Computed values

compound, symmetry, method, long-wave refractive index by DMFT
Mn3V2O8, Cmce, "r2SCAN+DMFT at 600 K with no U on the anions, paramagnetic, at long wavelengths", 2.30